r²SCAN run on orthorhombic Na₃AlAs₂ (#72) finished: elastic constant (C44) = 13.7 GPa, elastic constant (C55) = 20.9 GPa, elastic constant (C66) = 22.1 GPa
r²SCAN run on Lu3AlO6 (R-3) finished: elastic constant (C11) = 312 GPa, elastic constant (C12) = 110 GPa, elastic constant (C13) = 130 GPa, elastic constant (C33) = 238 GPa, elastic constant (C44) = 75.5 GPa, elastic constant (C14) = -8.3 GPa